First-principles data

Crystal	Symmetry	Method	Remark	Result
Mg3Pd4In2	P-3m1	DFT-PBEsol	-	volume of the conventional unit cell 150.5 Å³; number of formula units Z 1; volume per atom 16.72 Å³
KLiBi2O6	R32	MACE-MPA-0 (machine-learned potential)	-	volume of the conventional unit cell (hexagonal axes, 30 atoms) 426.0 Å³
MgS2	Pnnm	DFT-PBEsol	-	volume of the conventional unit cell 114.7 Å³; number of atoms in the cell 6; volume per atom 19.12 Å³
Pd6Al	R-3m	DFT (r2SCAN)	-	volume of the conventional unit cell (hexagonal axes) 311.0 Å³; number of formula units Z 3
WMo2	Cmme	r²SCAN+SOC	-	volume of the conventional unit cell 188.8 Å³; number of formula units Z 4; volume per atom 15.74 Å³
Ti8N7	P4332	DFT-PBEsol	-	volume of the conventional unit cell (Z = 4) 594.6 Å³
In2GaAs3	P3m1	DFT-PBEsol	-	volume of the conventional unit cell (Z = 2) 316.6 Å³
RuCo5Cu2	Immm	MACE-MPA-0 (machine-learned potential)	-	volume of the conventional unit cell (Z = 2) 186.2 Å³
NbBi2	C2/m	DFT (r2SCAN)	-	volume of the conventional unit cell 305.4 Å³; number of atoms in the cell 12
A-type lanthana	-	hybrid DFT (HSE06)	-	volume of the conventional unit cell 81.70 Å³; number of formula units Z 1
Nb2O2F3	C2/c	DFT-PBE	-	volume of the conventional unit cell (Z = 4) 368.2 Å³; volume per atom 13.15 Å³
UMoN4	P4/mmm	PBEsol+SOC	-	volume of the conventional unit cell 63.95 Å³; number of formula units Z 1; volume per atom 10.66 Å³
Pb3ZnS3Se	R3m	DFT-PBEsol	-	volume of the conventional unit cell (hexagonal axes, 24 atoms) 565.8 Å³
MgGeSnS3	P3m1	DFT-PBEsol	-	volume of the conventional unit cell (6 atoms) 121.5 Å³; volume per atom 20.25 Å³
chlorine	Cmce	PET-MAD-S 1.6+D3(BJ) (machine-learned potential)	-	volume of the conventional unit cell 212.4 Å³; number of atoms in the cell 8; volume per atom 26.55 Å³
CmO	Fm-3m	DFT-PBEsol	not the ground state	volume of the conventional unit cell 116.7 Å³; number of atoms in the cell 8